{"formula": "Y4C5(110) on a hexagonal cadmium selenide (11-20) substrate", "xc": "r²SCAN+rVV10", "shortest film–substrate distance [Å]": 2.30, "interface dipole barrier [eV]": -0.86}
{"formula": "BaRhAl11", "sg": "C2/m", "xc": "DFT-r2SCAN", "color coordinate L*": 88, "a* value": 0.00, "yellowness (b*)": 1, "C* value in CIELAB color space": 1}
{"formula": "HfSiC2", "sg": "Pmc2_1", "case": "biaxial ε∥ = -3.6%, (001) plane", "xc": "DFT-PBEsol", "remark": "doubtful: the gap is so narrow that the bands may be crossed or inverted", "computed bandgap energy [eV]": 0.12}
{"formula": "Zr6AlGa2C3", "sg": "C2/m", "xc": "DFT-PBEsol", "ΔEf [eV atom⁻¹]": -0.76}
{"formula": "Fe3Co4Pt", "sg": "P4/mmm", "xc": "DFT-r2SCAN", "plasma frequency [eV]": 5.98, "RMS Fermi velocity [×10⁵ m/s]": 5.48, "resistivity–mean free path product (ρλ) [×10⁻¹⁶ Ω m²]": 10.2, "plasma frequency along the direction where it is lowest [eV]": 5.85, "largest principal plasma frequency [eV]": 6.23, "resistivity–mean free path product along the best axis [×10⁻¹⁶ Ω m²]": 9.75}
{"formula": "RbHoO2(10-14) on a cubic zinc sulfide (110) substrate", "xc": "r²SCAN+rVV10", "interface separation energy [J m⁻²]": 0.686, "shortest film–substrate distance [Å]": 1.95, "interface dipole barrier [eV]": -2.64}
{"formula": "TiNiP", "sg": "P-6m2", "xc": "DFT-PBEsol", "bulk modulus B0 [GPa]": 185}
{"formula": "InIrO4", "sg": "P21/c", "xc": "DFT-r2SCAN", "C46 [GPa]": -41.2}